Simulation summary

Q: What does vdW-DF3-opt2 give for Nb₈Ta₇MnS₈ in P4mm, no. 99?
A: The density is 9.71 g/cm³, the energy above competing phases is 67 meV/atom and the states at Fermi level is 0.68 per eV per atom.

Q: What does r2SCAN meta-GGA give for Rh₂TbGe₂ in I4/mmm, no. 139?
A: The density is 9.73 g/cm³, the energy above competing phases is -41 meV/atom and the states at Fermi level is 0.49 per eV per atom.